First-principles data

According to r2SCAN, Zn5Ga20O2N22 [Imm2] (temperature: 300) has a Γ_4ph/Γ_total of heat-carrying phonons at 300 K (r2SCAN, BTE) of 4.9 % and a phonon mean free path at which the normalized cumulative κ_L reaches 0.5 (BTE with r2SCAN, T = 300 K) of 220.9 nm.